According to DFT (r2SCAN), cubic LiRa₂AmO₆ in Fm3̄m has an energy above the convex hull of 8 meV atom⁻¹, an atomization energy per atom of 4.84 eV atom⁻¹, a volumetric mass density of 8.64 g/cm³ and a formation energy per atom including spin-orbit coupling of -2.571 eV atom⁻¹.
According to DFT (PBEsol), tetragonal cadmium cyanamide in I4̄2d (+1.5% (100) biaxial strain, out-of-plane dimension fixed) has a softest optical mode frequency at q = 0 (negative if unstable) of 35.77 cm^-1.
At the DFT (r2SCAN) level, monoclinic Ge₇Si₉ in Pm (absolute temperature 300 K) shows a phonon frequency at 50% of cumulative κ_lat (grain size 100 nm) of 90 cm^-1 and a phonon frequency at 90% of cumulative κ_lat (grain size 100 nm) of 188 cm^-1.
According to DFT (r2SCAN), tetragonal Sr₂Pd₃SnAs₄ in P4̄m2 has a maximum ρλ over the transport axes of 71.1 ×10⁻¹⁶ Ω m².
According to DFT (r2SCAN), tetragonal YPtAsO in P4/nmm has a volumetric mass density of 9.22 g/cm³.
At the DFT (r2SCAN) level, tetragonal Co₂AlB₂ in P4/mbm shows a g(E_F) of 0.33 per eV per atom.
At the G₀W₀@r2SCAN level, orthorhombic KNaGeO₃ in Pna2₁ (start: r²SCAN) shows a minimum over k of E_c(k) − E_v(k) in r2SCAN-based G0W0 of 6.33 eV and an offset of the smallest direct gap above the band gap in G0W0 starting from r2SCAN of 0.00 eV.
At the HISS level, monoclinic CoTi₂S₄ in C2/m shows an electronic DOS in a window of about ±0.2 eV centered on the Fermi energy of 0.427 states/eV per atom.
According to DFT (r2SCAN), WSb2O6 in P21 (at 600 K) has a κ_L ∥ a (within one 100 nm grain) of 1.6 W/m-K, an intragrain lattice thermal conductivity along b for a grain size of 100 nm of 1.2 W/m-K and a lattice contribution to the thermal conductivity along c within one grain of size 100 nm of 1.4 W/m-K.
According to DFT (r2SCAN), hexagonal Pt₃B in P6₃22 has an elastic shear modulus of 33.6 GPa, an elastic modulus (E) of 96.4 GPa, a Poisson's ratio (μ) of 0.44, a volumetric mass density of 18.1 g/cm³, a B of 248 GPa and a Ranganathan–Ostoja-Starzewski anisotropy index of 0.90.
At the DFT (r2SCAN) level, Hf2GaSi2 in Immm shows a volumetric mass density of 9.614 g/cm³, an average nearest-neighbor distance of 2.563 angstrom, a lattice parameter a of 3.757 angstrom, a lattice parameter b of 5.804 angstrom, a unit-cell parameter c of 7.650 angstrom and an average Ga-site bond length (4 nearest neighbors) of 2.546 angstrom.
According to r2SCAN+rVV10 shifted to the HSE06 gap, monoclinic C₁₆H₁₈BrNO₄ in P2₁ has a long-wavelength refractive index of 1.71, an ε_inf of 2.93, an index of refraction n for 589 nm light of 1.75, a birefringence Δn at long wavelengths of 0.185, a Δn(589 nm) of 0.227 and an Abbe number of 22.